First-principles data

HgMoO4 (C2/c, monoclinic) (under uniaxial strain of +2.4% in the [100] direction) was studied in PBEsol, where its lowest Γ-point phonon frequency excluding acoustic modes (imaginary reported as negative) equals 61.52 cm-1, its direction-averaged optical dielectric constant equals 5.702 and its directionally averaged long-wavelength refractive index equals 2.388.
Within r2SCAN, Ba12AgAu6 (Im-3, cubic) is found to have a net spin magnetisation including spin-orbit coupling of 0.19 μB per formula unit.
Hf6ZnAl (P4/mmm, tetragonal) was studied in r2SCAN, where its bulk resistivity times mean free path along the axis where the product is largest equals 16.1 ×10⁻¹⁶ Ω m².
BaNi2P4 (Immm, orthorhombic) was studied in r2SCAN, where its size of the Ni NMR quadrupolar coupling C_Q equals 6.84 MHz and its highest NQR transition frequency for Ni equals 3.85 MHz.
Within r²SCAN+rVV10, Na2MgGeTe4 (I-42m, tetragonal) is found to have an atomic volume of 35.4 Å^3/atom.
TiGe (Pnma) was studied in r2SCAN, where its shear modulus μ equals 78.0 GPa, its Young's modulus E equals 197 GPa, its Poisson's ratio equals 0.26, its D_calc equals 6.28 g/cc, its hydrostatic bulk modulus equals 136 GPa and its A^U equals 0.50. Measurements on TiGe (orthorhombic, Pmm2) find a density of 5.86 g/cm³.
BaPdAs (P-6m2, hexagonal) was studied in r2SCAN, where its TCR at room temperature equals 0.35 % per K, its specific electrical resistance at 77 K equals 6.4 micro-ohm cm, its resistivity of a 8 nm nanowire along the most favorable of the three axes at room temperature equals 32 micro-ohm cm, its current-weighted average electron MFP ⟨ℓ⟩ at room temperature equals 5.8 nm, its Drude scattering time τ at room temperature equals 8.4 fs and its κ_el at room temperature from the Wiedemann–Franz relation equals 23 W/m-K.
N_O in Al2Ge2O7 (C2/c, monoclinic) (8f site at (0.1, 0.08, 0.1), most favorable growth conditions for the defect) was studied in r²SCAN with HSE06 band edges, where its formation energy with the Fermi level at midgap equals 3.20 eV.